First-principles data

Formula  Space group  System  Functional  Remark  Result
Ag2Te  No. 19  n-type carriers  r²SCAN + SOC  The undoped crystal's own electrons and holes change the coefficient by 10 μV/K or more up to 10¹⁹ per cm³ at 300 K, up to 10¹⁹ at 600 K and up to 10²⁰ at 900 K, and the second set's often at heavier doping and lower temperature too. Those values, of which some even have their sign reversed, hang on the overlap, and on giving electrons and holes the same relaxation time. r2SCAN can close a real gap. HSE06 gives these bands no gap  Seebeck coefficient (1e+18 cm⁻³ doping, 300 K) 1 μV K⁻¹; Seebeck coefficient (1e+19 cm⁻³ doping, 300 K) -6 μV K⁻¹; Seebeck coefficient (1e+20 cm⁻³ doping, 300 K) -27 μV K⁻¹
Na2Mg(SO4)2·16H2O  P-1  -  r²SCAN+rVV10  -  compression modulus 29 GPa
CrRh2  No. 139  -  DFT-PBEsol  -  near-Fermi-level density of states (DOS, window half-width ≈ 0.2 eV) 1.014 states/eV per atom; average electron speed at the Fermi level 4.346 10⁵ m/s; Hill-averaged shear modulus GH 152.0 GPa; VRH Young's modulus 387.2 GPa; C11 553.4 GPa; C12 104.4 GPa
La3AgAl  C2/m  -  DFT-r2SCAN  -  avg. Bader vol. (La) 27.8 Å3; avg. Bader vol. (Ag) 30.9 Å3; avg. Bader vol. (Al) 32.2 Å3
ordered CaHg0.5Zn0.5Se2  No. 160  -  DD-r²SCANH  -  calculated minimum vertical band gap 1.877 eV
double perovskite Sr2DyNbO6  -  -  DFT-HSE06  -  electronic dielectric constant 4.02; refractive index n 2.01; optical birefringence 0.009; below-bandgap Fresnel reflectance 0.112; electronic polarizability 16.9 Å³ per formula unit
KAlTe2  No. 84  +3% equibiaxial strain in (001), other strain components zero  M08-SO  -  calculated minimum vertical band gap 4.781 eV
NaK2F3  No. 139  -  DFT-PBEsol  -  wavenumber of the lowest-lying optical phonon at the Brillouin zone centre (negative if imaginary) -37.00 cm⁻¹; mean electronic dielectric constant ε∞ 1.996; directionally averaged long-wavelength refractive index 1.413; double refraction (ne − no) -0.004